Calculated properties

When UTcB4 (space group Cmmm) is calculated with DFT (r2SCAN), the formation energy is -0.62 eV/atom.
We ran DFT (r2SCAN) on W$_{2}$Mn$_{4}$BeB$_{2}$ (space group I4/mcm, no. 140) and found that its formation energy is -0.20 eV/atom.
When BeB$_{2}$C$_{2}$ (space group Pmmn, no. 59) is calculated with DFT (r2SCAN), the formation energy is -0.15 eV/atom.
When B2 VRu (no spin) is calculated with r2SCAN+rVV10, the formation energy is -0.28 eV/atom.